{"formula": "Ba2SrTa2O5N2", "sg": "I4/mmm", "case": "(001) surface", "xc": "r2SCAN", "surface semi-local DFT ionization potential (IP) [eV]": 2.86, "surface electron affinity (semilocal DFT) [eV]": 1.39}